## LaRh4Sn3Sr2 [P-4m2, no. 115]
r2SCAN results
E_hull: 36 meV/atom
cohesive energy Ec: 4.61 eV atom⁻¹
density of states at the Fermi level: 0.48 per eV per atom
unrenormalized Sommerfeld coefficient γ0: 11.3 mJ/(mol K²)
ρ: 7.63 g/cc
DFT+SOC formation energy: -0.704 eV atom⁻¹

## Co2HfIr [P4/mmm, no. 123]
r2SCAN results
E_hull: 138 meV/atom
cohesive energy Ec: 6.12 eV atom⁻¹
density of states at the Fermi level: 0.66 per eV per atom
unrenormalized Sommerfeld coefficient γ0: 6.20 mJ/(mol K²)
ρ: 14.46 g/cc
DFT+SOC formation energy: -0.385 eV atom⁻¹

## CeInRu [C2/m, no. 12]
r2SCAN results
E_hull: 0.0 meV/atom
cohesive energy Ec: 4.85 eV atom⁻¹
density of states at the Fermi level: 0.67 per eV per atom
unrenormalized Sommerfeld coefficient γ0: 4.74 mJ/(mol K²)
ρ: 8.69 g/cc

## C2GaHf4 [Cmcm, no. 63]
r2SCAN results
E_hull: 35 meV/atom
cohesive energy Ec: 7.05 eV atom⁻¹
density of states at the Fermi level: 0.41 per eV per atom
unrenormalized Sommerfeld coefficient γ0: 6.79 mJ/(mol K²)
ρ: 12.19 g/cc
DFT+SOC formation energy: -0.834 eV atom⁻¹